SrScO (Cmcm)
functional: PBEsol
remark: the magnetic order is undecided
magnetic moment: 0.1 μB/atom

Sc<sub>3</sub>PdGaAl<sub>2</sub>Ge<sub>2</sub> (Amm2)
functional: r2SCAN
Ga NQCC (absolute value): 22.7 MHz
highest-frequency Ga NQR line: 11.4 MHz
principal component of the electric field gradient at the aluminum site: -1.77 ×10²¹ V/m²
η<sub>Q</sub>(Al): 0.47
Al NQCC (absolute value): 6.26 MHz
highest-frequency Al NQR line: 1.81 MHz